First-principles data

NbMn3Pt12 in P4/mmm | r2SCAN | energy above the ground-state hull 4 meV per atom | cohesive energy 5.85 eV per atom | density of states at the Fermi level 0.64 per eV per atom | bare linear specific-heat coefficient γb 24.0 mJ/(mol K²) | mass density 17.8 g/cc | formation enthalpy with spin-orbit coupling -0.557 eV per atom
ScCo₅ in F4̄3m | r2SCAN | energy above the ground-state hull 46 meV per atom | cohesive energy 4.70 eV per atom | density of states at the Fermi level 0.87 per eV per atom | bare linear specific-heat coefficient γb 12.24 mJ/(mol K²) | mass density 7.50 g/cc
LaEuPd4Si4 in P4/mmm | r2SCAN | energy above the ground-state hull 2 meV per atom | cohesive energy 5.02 eV per atom | density of states at the Fermi level 0.64 per eV per atom | bare linear specific-heat coefficient γb 15.0 mJ/(mol K²) | mass density 7.63 g/cc
MgZr₂Rh₂ in Immm | r2SCAN | energy above the ground-state hull 52 meV per atom | cohesive energy 5.44 eV per atom | density of states at the Fermi level 0.70 per eV per atom | bare linear specific-heat coefficient γb 8.25 mJ/(mol K²) | mass density 7.46 g/cc
Pt₃RhTe₈ in R3̄m | r²SCAN+rVV10 | energy above the ground-state hull 46 meV per atom | cohesive energy 4.09 eV per atom | density of states at the Fermi level 0.27 per eV per atom | bare linear specific-heat coefficient γb 7.8 mJ/(mol K²) | mass density 8.76 g/cc | formation enthalpy with spin-orbit coupling -0.395 eV per atom
MgRh6SiP3 in P-6m2 | r2SCAN | energy above the ground-state hull 0.0 meV per atom | cohesive energy 5.32 eV per atom | density of states at the Fermi level 0.41 per eV per atom | bare linear specific-heat coefficient γb 10.7 mJ/(mol K²) | mass density 8.37 g/cc
NbNi₁₂Al₃ in P4/mmm | r2SCAN | energy above the ground-state hull 1 meV per atom | cohesive energy 4.96 eV per atom | density of states at the Fermi level 0.48 per eV per atom | bare linear specific-heat coefficient γb 18.2 mJ/(mol K²) | mass density 8.12 g/cc
Sc₃Rh₂Ga₃Ge in P6̄2m | r2SCAN | energy above the ground-state hull 131 meV per atom | cohesive energy 4.71 eV per atom | density of states at the Fermi level 0.51 per eV per atom | bare linear specific-heat coefficient γb 10.71 mJ/(mol K²) | mass density 6.67 g/cc
Pd₈AlSe₂ in C2/m | r2SCAN | energy above the ground-state hull 52 meV per atom | cohesive energy 4.12 eV per atom | density of states at the Fermi level 0.44 per eV per atom | bare linear specific-heat coefficient γb 11.3 mJ/(mol K²) | mass density 10.03 g/cc
ZrPdCuGa in F4̄3m | r2SCAN | energy above the ground-state hull 66 meV per atom | cohesive energy 4.68 eV per atom | density of states at the Fermi level 0.34 per eV per atom | bare linear specific-heat coefficient γb 3.20 mJ/(mol K²) | mass density 8.76 g/cc
Zr₄GaC₂As in P6̄m2 | r2SCAN | energy above the ground-state hull 51 meV per atom | cohesive energy 6.43 eV per atom | density of states at the Fermi level 0.42 per eV per atom | bare linear specific-heat coefficient γb 8.00 mJ/(mol K²) | mass density 6.61 g/cc
CaMg₂Cu in Cmcm | r2SCAN | energy above the ground-state hull 11 meV per atom | cohesive energy 2.47 eV per atom | density of states at the Fermi level 0.48 per eV per atom | bare linear specific-heat coefficient γb 4.52 mJ/(mol K²) | mass density 2.76 g/cc
CaMg₄ in Immm | r2SCAN | energy above the ground-state hull 64 meV per atom | cohesive energy 1.80 eV per atom | density of states at the Fermi level 0.55 per eV per atom | bare linear specific-heat coefficient γb 6.45 mJ/(mol K²) | mass density 1.73 g/cc
SrCa5Zn4 in P4/mmm | r2SCAN | energy above the ground-state hull 30 meV per atom | cohesive energy 1.98 eV per atom | density of states at the Fermi level 0.75 per eV per atom | bare linear specific-heat coefficient γb 17.6 mJ/(mol K²) | mass density 3.16 g/cc
MgCu₄Au₅ in P4/mmm | r2SCAN | energy above the ground-state hull 28 meV per atom | cohesive energy 3.60 eV per atom | density of states at the Fermi level 0.27 per eV per atom | bare linear specific-heat coefficient γb 6.3 mJ/(mol K²) | mass density 13.92 g/cc | formation enthalpy with spin-orbit coupling -0.174 eV per atom
TiIrZn2 in P21/m | r2SCAN | energy above the ground-state hull 40 meV per atom | cohesive energy 4.19 eV per atom | density of states at the Fermi level 0.37 per eV per atom | bare linear specific-heat coefficient γb 3.48 mJ/(mol K²) | mass density 10.74 g/cc | formation enthalpy with spin-orbit coupling -0.493 eV per atom
Y₄GeAsSe₂ in P2/m | r2SCAN | energy above the ground-state hull 0.0 meV per atom | cohesive energy 5.36 eV per atom | density of states at the Fermi level 0.22 per eV per atom | bare linear specific-heat coefficient γb 4.08 mJ/(mol K²) | mass density 5.55 g/cc
Ca2Au3ZnGa4 in P-4m2 | r2SCAN | energy above the ground-state hull 8 meV per atom | cohesive energy 3.29 eV per atom | density of states at the Fermi level 0.40 per eV per atom | bare linear specific-heat coefficient γb 9.4 mJ/(mol K²) | mass density 8.49 g/cc | formation enthalpy with spin-orbit coupling -0.584 eV per atom
Ba₂Pd₄InSb₃ in P4̄m2 | r2SCAN | energy above the ground-state hull 11 meV per atom | cohesive energy 3.90 eV per atom | density of states at the Fermi level 0.57 per eV per atom | bare linear specific-heat coefficient γb 13.4 mJ/(mol K²) | mass density 8.03 g/cc | formation enthalpy with spin-orbit coupling -0.846 eV per atom
Ca₆Au₃N in P2₁/c | r2SCAN | energy above the ground-state hull 49 meV per atom | cohesive energy 3.52 eV per atom | density of states at the Fermi level 0.38 per eV per atom | bare linear specific-heat coefficient γb 9.0 mJ/(mol K²) | mass density 5.43 g/cc | formation enthalpy with spin-orbit coupling -0.771 eV per atom
Y₄Ag₃In in R3̄m | r2SCAN | energy above the ground-state hull 7 meV per atom | cohesive energy 3.84 eV per atom | density of states at the Fermi level 0.72 per eV per atom | bare linear specific-heat coefficient γb 13.52 mJ/(mol K²) | mass density 6.70 g/cc
CoTa₂Se₅ in Cmcm | r²SCAN+rVV10 | energy above the ground-state hull 0.0 meV per atom | cohesive energy 5.19 eV per atom | density of states at the Fermi level 0.24 per eV per atom | bare linear specific-heat coefficient γb 4.48 mJ/(mol K²) | mass density 7.69 g/cc | formation enthalpy with spin-orbit coupling -0.790 eV per atom
GdUTe₄ in Imm2 | r²SCAN+rVV10 | energy above the ground-state hull 0.0 meV per atom | cohesive energy 4.62 eV per atom | density of states at the Fermi level 0.51 per eV per atom | bare linear specific-heat coefficient γb 7.20 mJ/(mol K²) | mass density 8.14 g/cc | formation enthalpy with spin-orbit coupling -1.223 eV per atom
Y4SnTe2S in Imma | r²SCAN+rVV10 | energy above the ground-state hull 51 meV per atom | cohesive energy 5.21 eV per atom | density of states at the Fermi level 0.38 per eV per atom | bare linear specific-heat coefficient γb 7.12 mJ/(mol K²) | mass density 5.79 g/cc | formation enthalpy with spin-orbit coupling -1.594 eV per atom